DFT results

Compound; Space group; Case; Theory; Result; measured
cubic Ho6Lu2N7; Fm-3m, cubic; -; r2SCAN meta-GGA; "mass per unit volume 10.56 g/cm3; energy relative to competing phases 23 meV per atom; density of states at the Fermi level 0.15 per eV per atom"; -
rhombohedral La3SbO4(OH); R3m, rhombohedral; -; r2SCAN+rVV10; "mass per unit volume 5.97 g/cm3; energy relative to competing phases 27 meV per atom; cohesive energy 6.18 eV/atom"; -
hexagonal Os4B5; P6_3/mmc, hexagonal; -; r2SCAN meta-GGA; "mass per unit volume 15.18 g/cm3; energy relative to competing phases 47 meV per atom; cohesive energy 7.28 eV/atom"; -
tetragonal BaPtGa3; I4mm, tetragonal; -; r2SCAN+rVV10; "mass per unit volume 8.37 g/cm3; energy relative to competing phases 3 meV per atom; cohesive energy 4.20 eV/atom; density of states at the Fermi level 0.45 per eV per atom"; -
rhombohedral Mg2RuH6; R-3, rhombohedral; -; r2SCAN+rVV10; "mass per unit volume 3.60 g/cm3; cohesive energy 3.12 eV/atom"; -
WPdSi; F-43m; -; DFT (PBEsol); "mass per unit volume 10.63 g/cm3; average nearest-neighbour interatomic distance 2.527 Å; a-axis length 5.837 Å; mean distance d_avg of the 8 nearest atoms from the Pd site 2.527 Å"; -
trigonal BaB2O3F2; P321, trigonal; -; r2SCAN meta-GGA; "mass per unit volume 4.71 g/cm3; cohesive energy 6.24 eV/atom"; -
orthorhombic MoBr2F; Cmcm, orthorhombic; -; r2SCAN+U+rVV10; "mass per unit volume 4.44 g/cm3; energy relative to competing phases 101 meV per atom"; -
monoclinic Zn2P2S6 (zinc phosphorus trisulfide); C2, monoclinic; -; r2SCAN+rVV10; "mass per unit volume 2.96 g/cm3; energy relative to competing phases 18 meV per atom; cohesive energy 3.40 eV/atom"; Zn2P2S6 (monoclinic, C2/m): density = 3.18 g/cm³
orthorhombic CsYCdSe3; Cmcm, orthorhombic; -; DFT (PBE); "mass per unit volume 4.81 g/cm3; energy relative to competing phases -6 meV per atom; cohesive energy 3.64 eV/atom"; density = 5.114 g/cm³ (orthorhombic, 153 K, calculated from X-ray cell)
tetragonal Fe2AlB2; P4/mbm, tetragonal; -; DFT (PBE); "mass per unit volume 5.97 g/cm3; energy relative to competing phases 27 meV per atom; cohesive energy 5.52 eV/atom; density of states at the Fermi level 0.32 per eV per atom"; -
La3Ce4Th4; I4/mmm; -; r2SCAN meta-GGA; "mass per unit volume 9.06 g/cm3; energy relative to competing phases 50 meV per atom; cohesive energy 4.63 eV/atom; density of states at the Fermi level 1.77 per eV per atom"; -
orthorhombic KAu3Sn2; Cmcm, orthorhombic; -; r2SCAN meta-GGA; "mass per unit volume 8.42 g/cm3; energy relative to competing phases 75 meV per atom; cohesive energy 3.14 eV/atom; density of states at the Fermi level 0.40 per eV per atom"; -
hexagonal LiRh2Sn; P6_3/mmc, hexagonal; -; r2SCAN meta-GGA; "mass per unit volume 8.67 g/cm3; energy relative to competing phases 271 meV per atom; density of states at the Fermi level 0.72 per eV per atom"; -
NaV3O8; P21/m; -; r2SCAN+U; "mass per unit volume 3.38 g/cm3; energy relative to competing phases -15 meV per atom"; -
monoclinic KLiBe5F12; P2_1, monoclinic; -; r2SCAN+rVV10; "mass per unit volume 1.94 g/cm3; cohesive energy 5.15 eV/atom"; -
NaCl-type copper(I) chloride; -; -; r2SCAN+rVV10; "mass per unit volume 5.11 g/cm3; energy relative to competing phases 170 meV per atom; cohesive energy 3.19 eV/atom"; "CuCl (F-43m): cohesive energy = 3.16 eV per atom (heats of formation); CuCl (cubic, F-43m): density = 4.14 g/cm³ (298 K)"
tetragonal RbCrF3 perovskite; I4/mcm, tetragonal; -; r2SCAN meta-GGA; "mass per unit volume 4.23 g/cm3; cohesive energy 4.26 eV/atom"; -
monoclinic La2Be2O5 (lanthanum beryllate); C2/c, monoclinic; -; DFT (PBE); "mass per unit volume 4.51 g/cm3; energy relative to competing phases 181 meV per atom; cohesive energy 6.44 eV/atom"; La2Be2O5 (monoclinic, C2/c): density = 6.061 g/cm³ (single crystal)
monoclinic LiCr2F6; Pc, monoclinic; -; r2SCAN+U; "mass per unit volume 3.67 g/cm3; energy relative to competing phases 3 meV per atom"; -
orthorhombic Pb2TiO4; Imm2, orthorhombic; -; r2SCAN+rVV10; "mass per unit volume 8.09 g/cm3; energy relative to competing phases 45 meV per atom; cohesive energy 5.39 eV/atom"; -
monoclinic Hf2MnIrH2; P2_1/m, monoclinic; NSP calculation; r2SCAN meta-GGA; "mass per unit volume 13.77 g/cm3; cohesive energy 5.05 eV/atom; density of states at the Fermi level 0.471 per eV per atom"; -
monoclinic Ca2P2O7 (calcium pyrophosphate); C2/m, monoclinic; -; r2SCAN meta-GGA; "mass per unit volume 2.94 g/cm3; energy relative to competing phases 15 meV per atom; cohesive energy 5.78 eV/atom"; Ca2P2O7 (phase not stated): density = 3.09 g/cm³ (288 to 298 K)
trigonal HgAsO3; P-31m, trigonal; -; r2SCAN+rVV10; "mass per unit volume 6.91 g/cm3; energy relative to competing phases -8 meV per atom; cohesive energy 3.56 eV/atom"; -